Calculated properties

Formula, Space group, Method, Volume of the unit cell [Å³], Number of formula units Z, Volume per atom [Å³]
PdTa2, P4/nmm, hybrid DFT (HSE06), 101.5, 2, 16.92